MgHg2Te3 in Imm2 | r2SCAN | r2SCAN electron-phonon coupling constant λ at a doping of 0.1 holes per atom 0.31 | ω_log (r2SCAN, 0.1 holes/atom) 5.1 meV | anisotropic Tc at a doping of 0.1 holes per atom (r2SCAN) 0.0 K | superconducting Tc at 0.1 holes/atom (r2SCAN) 0.0 K